Calculated properties

Fr2TlGaCl6 (space group Fm-3m) by PBEsol+SOC => orientationally averaged effective hole mass (harmonic average) 0.695 m_e, Voigt–Reuss–Hill shear modulus 9.10 GPa, aggregate Young's modulus Y (VRH) 24.11 GPa, C11 46.12 GPa, C12 11.49 GPa
CdGa2Se3Te (space group P1) by DFT (PBEsol) => orientationally averaged effective hole mass (harmonic average) 0.245 m_e, Voigt–Reuss–Hill shear modulus 19.22 GPa, aggregate Young's modulus Y (VRH) 48.72 GPa, ν_VRH 0.267, polycrystalline P-wave velocity 3.333 km/s, transverse wave speed c_T in a polycrystalline solid 1.878 km/s
CdAu2F8 (space group C2/m) by r2SCAN+rVV10 (remark: doubtful) => orientationally averaged effective hole mass (harmonic average) 3.025 m_e
BaLi4As2 (space group R-3m), lattice fixed to that of BaLi4Sb2 by r2SCAN+rVV10 => orientationally averaged effective hole mass (harmonic average) 0.380 m_e
BaGaTaO5 (space group C2/c) by DFT (PBEsol) => orientationally averaged effective hole mass (harmonic average) 2.773 m_e
Cd2Mg2STeSe2 (space group Amm2) by DFT (PBEsol) => orientationally averaged effective hole mass (harmonic average) 0.332 m_e, Voigt–Reuss–Hill shear modulus 14.84 GPa, aggregate Young's modulus Y (VRH) 40.30 GPa, highest Gamma-point phonon wavenumber of the calculated cell 311.6 cm^-1, ΔE_mix vs. Amm2 Cd2Mg2SSe3 and Amm2 Cd2Mg2STe3 13.28 meV atom⁻¹, ν_VRH 0.358
Ba3Be3As2PH3 (space group R3) by r2SCAN meta-GGA (remark: doubtful: two programs disagree under PBEsol) => orientationally averaged effective hole mass (harmonic average) 1.287 m_e
C4H7BrINTe2 (space group Cc), -1% [001] uniaxial strain by DFT (PBEsol) => orientationally averaged effective hole mass (harmonic average) 2.208 m_e, ΔE vs. the undeformed cell 0.054 meV atom⁻¹, σ_uniaxial (tensile > 0) -0.139 GPa
Pb2CdBeSe4 (space group P3m1) by MVS => orientationally averaged effective hole mass (harmonic average) 0.923 m_e
BaSrTe2O8 (space group R-3) by DFT (PBEsol) (remark: doubtful) => orientationally averaged effective hole mass (harmonic average) 3.106 m_e
Y2ZnHfO6 (space group C2/m) by r2SCAN meta-GGA => orientationally averaged effective hole mass (harmonic average) 0.856 m_e
InS (space group Pnnm), +1% uniaxial strain along [001] by GLLB-SC => orientationally averaged effective hole mass (harmonic average) 0.835 m_e
Ba2Sr2O3 (space group Cmm2) by r2SCAN meta-GGA => orientationally averaged effective hole mass (harmonic average) 0.922 m_e, highest Gamma-point phonon wavenumber of the calculated cell 348.3 cm^-1, ΔE_mix vs. P-43m Ba4O3 and P-43m Sr4O3 9.272 meV atom⁻¹
InGa3Te4I4 (space group P1) by rVV10 => orientationally averaged effective hole mass (harmonic average) 0.318 m_e, Voigt–Reuss–Hill shear modulus 8.34 GPa, aggregate Young's modulus Y (VRH) 21.68 GPa, highest Gamma-point phonon wavenumber of the calculated cell 225.2 cm^-1, ΔE_mix vs. C2/m InTeI and C2/m GaTeI 4.789 meV atom⁻¹, ν_VRH 0.300
Bi2Se3 (space group P21/m) by DFT (PBEsol) => orientationally averaged effective hole mass (harmonic average) 0.605 m_e, median photon energy of the optical transitions 2.632 eV; vs lab value: Bi2Se3 (R-3m): hole mass = 0.25 m_e (density-of-states, from transport)
InGaS3 (space group Cmc2_1), (010)-plane biaxial strain: -2.4% by r2SCAN+D3(BJ) => orientationally averaged effective hole mass (harmonic average) 0.854 m_e, ΔE vs. the undeformed cell 11.96 meV atom⁻¹, avg. in-plane stress (+ = tension) -3.634 GPa
MgCdZn2O4 (space group R3m) by r2SCAN meta-GGA => orientationally averaged effective hole mass (harmonic average) 0.725 m_e
Cs2NaCrI6 (space group P-3m1) by DFT-LDA => orientationally averaged effective hole mass (harmonic average) 1.077 m_e, maximum local spin moment 2.859 Bohr magnetons
Al2IClBr4 (space group P1) by r2SCAN+D3(BJ) => orientationally averaged effective hole mass (harmonic average) 1.250 m_e
ScAgO2 (space group P6_3/mmc), (0001)-plane biaxial strain: -1% by DFT (PBEsol) => orientationally averaged effective hole mass (harmonic average) 1.314 m_e, ΔE vs. the undeformed cell 2.272 meV atom⁻¹, avg. in-plane stress (+ = tension) -2.443 GPa
Ga5N2P3 (space group R3m) by HISS (remark: doubtful: the gap is so narrow that the bands may be inverted) => orientationally averaged effective hole mass (harmonic average) 0.265 m_e
HgCd3ZnTe5 (space group R3m) by r2SCAN meta-GGA => orientationally averaged effective hole mass (harmonic average) 0.164 m_e
PbCd5Te5S (space group R3) by r2SCAN meta-GGA => orientationally averaged effective hole mass (harmonic average) 0.735 m_e, Voigt–Reuss–Hill shear modulus 9.52 GPa, aggregate Young's modulus Y (VRH) 26.26 GPa, C11 49.10 GPa, C12 35.73 GPa, C13 25.10 GPa
calcium bismuthide (Ca3Bi2) (space group R-3c), lattice fixed to that of Sr3Bi2 by r2SCAN meta-GGA => orientationally averaged effective hole mass (harmonic average) 0.314 m_e
ZnGaNO (space group Pca2_1), -3% [100] uniaxial strain by r2SCAN meta-GGA => orientationally averaged effective hole mass (harmonic average) 0.505 m_e, ΔE vs. the undeformed cell 6.766 meV atom⁻¹, σ_uniaxial (tensile > 0) -6.065 GPa
magnesium scandium sulfide (MgSc2S4) (space group R-3m) by r2SCAN+D3(BJ) => orientationally averaged effective hole mass (harmonic average) 1.758 m_e, Voigt–Reuss–Hill shear modulus 10.89 GPa, aggregate Young's modulus Y (VRH) 29.97 GPa, C11 75.37 GPa, C12 40.89 GPa
Zr4N4BrClI2 (space group Aem2) by r2SCAN+D3(BJ) => orientationally averaged effective hole mass (harmonic average) 0.778 m_e, ΔE relative to the Fmm2 configuration -7.038 meV atom⁻¹
Ga2Al4P5As (space group P3m1) by r2SCAN meta-GGA => orientationally averaged effective hole mass (harmonic average) 0.369 m_e
Cs3TaSe4 (space group I-42m), under 1.5 GPa by r2SCAN meta-GGA => orientationally averaged effective hole mass (harmonic average) 2.072 m_e
LiBaCaCuO4 (space group Pmmm), SL with (m, n) = (1, 1) by BEEF-vdW => orientationally averaged effective hole mass (harmonic average) 1.065 m_e
CdMnTe2 (space group Cm), (001)-plane biaxial strain: +2% by r2SCAN meta-GGA => orientationally averaged effective hole mass (harmonic average) 0.369 m_e, maximum local spin moment 4.402 Bohr magnetons, ΔE vs. the undeformed cell 5.559 meV atom⁻¹, avg. in-plane stress (+ = tension) 1.353 GPa
Ge9Si (space group I-4) by r2SCAN meta-GGA => orientationally averaged effective hole mass (harmonic average) 0.077 m_e